| formula | space group | theory | result |
|---|---|---|---|
| orthorhombic Cu$_{2}$Ag$_{2}$EuSrGe$_{4}$ | C222 | SevenNet-0 (machine-learned potential) | unit cell volume (20 atoms) 403.7 Å³ |
| tetragonal AgSc$_{2}$CSn | P4/mmm | PET-OMAD-S (machine-learned potential) | unit cell volume 87.01 Å³; number of atoms in the cell 5 |